DFT results

Task: estimate the r2SCAN meta-GGA result for N substituting for As paired with B substituting for Ga in zinc-blende gallium monoarsenide (F-43m).
Answer: lowest energy found relative to the nearest pair (charge 0, 4.7 Å apart) -0.66 eV

Task: estimate the r2SCAN meta-GGA result for a substitutional Sn impurity paired with a substitutional As impurity in c-elemental silicon.
Answer: lowest energy found relative to the nearest pair (charge +1, 3.85 Å apart) 0.15 eV, lowest energy found relative to the nearest pair (charge +1, 4.52 Å apart) 0.16 eV and lowest energy found relative to the nearest pair (charge +1, 5.45 Å apart) 0.15 eV

Task: estimate the r2SCAN meta-GGA result for a Ga vacancy defect paired with Sc substituting for Ga in wurtzite gallium mononitride (P63mc) (remark: Sc_Ga–v_Ga can rearrange into a lower defect).
Answer: lowest energy found relative to the nearest pair (charge -3, 4.5 Å apart) 0.22 eV

Task: estimate the r2SCAN meta-GGA result for Lu substituting for Hf paired with Ba substituting for Hf in monoclinic hafnium(IV) oxide (P21/c).
Answer: lowest energy found relative to the nearest pair (charge -3, 4.54 Å apart) -0.10 eV

Q: What does r2SCAN meta-GGA give for an O vacancy defect paired with Hf substituting for Al in rhombohedral lanthanum aluminium oxide (R-3c)?
A: The lowest energy found relative to the nearest pair (charge +3, 4.14 Å apart) is -0.90 eV, the lowest energy found relative to the nearest pair (charge +3, 4.34 Å apart) is -0.92 eV and the lowest energy found relative to the nearest pair (charge +3, 4.35 Å apart) is -0.90 eV.

Q: What does r2SCAN meta-GGA give for a Ga vacancy defect paired with S substituting for As in CuAu-I ordered In0.5Ga0.5As (P-4m2) (ordered alloy)?
A: The lowest energy found relative to the nearest pair (charge -2, 4.84 Å apart) is 0.61 eV and the lowest energy found relative to the nearest pair (charge -2, 5.01 Å apart) is 0.66 eV.

Q: What does r2SCAN meta-GGA give for Zn substituting for Al paired with Ti substituting for Al in w-aluminium nitride?
A: The lowest energy found relative to the nearest pair (charge 0, 4.37 Å apart) is 0.27 eV.

Task: estimate the r2SCAN meta-GGA result for a Zn vacancy defect paired with Na substituting for Zn in B4 zinc monoxide.
Answer: lowest energy found relative to the nearest pair (charge -3, 4.56 Å apart) -0.21 eV

Task: estimate the r2SCAN meta-GGA result for Ge on In's site next to N on O's site in bixbyite In2O3 (Ia-3).
Answer: lowest energy found relative to the nearest pair (charge 0, 4.01 Å apart) 0.30 eV, lowest energy found relative to the nearest pair (charge 0, 4.11 Å apart) 0.16 eV and lowest energy found relative to the nearest pair (charge 0, 4.55 Å apart) 0.23 eV